[DFT-r2SCAN] AlB2-type ZrB2: calculated energy gap = 0.00 eV
[DFT-r2SCAN] SrCuScSe2S in Cmcm, at 300 K: a-axis lattice thermal conductivity = 4.3 W m⁻¹ K⁻¹, lattice contribution to the b-axis thermal conductivity = 1.9 W m⁻¹ K⁻¹, lattice thermal conductivity along the c axis = 2.8 W m⁻¹ K⁻¹
[r²SCAN+rVV10] InPSe2S2 in C2/m: volume per atom = 24.6 Å³ per atom
[r²SCAN+U shifted to the HSE06 gap] triclinic Fe5 Li5 O24 Si7 in P1, No. 1: refractive index n at 40° from [100] (λ = 589 nm) = 1.63, n(589 nm) at 38° from the b axis = 1.64, principal refractive index at 589 nm (axis nearly normal to the ab plane) = 1.69
[DFT-HSE06] ZnSc2In in Pmmm: volume per atom = 20.5 Å³ per atom
[DFT-r2SCAN] WFe4Ru in F-43m: imaginary part of the interband dielectric function at 0.5 eV = 105, imaginary part of the interband dielectric function at 0.75 eV = 68, imaginary part of the interband dielectric function at 1 eV = 35, imaginary part of the interband dielectric function at 1.25 eV = 33, imaginary part of the interband dielectric function at 1.5 eV = 37, imaginary part of the interband dielectric function at 2 eV = 40
[r²SCAN+rVV10] monoclinic C4H8CdO6 in P2_1/c, No. 14: E above hull = 70 meV atom⁻¹, cohesive energy per atom = 4.46 eV/atom, mass density = 2.64 g/cm³
[DFT-r2SCAN] monoclinic Al1 Fe2 Ru1 Sc2 in C2/m, No. 12: bulk modulus = 121 GPa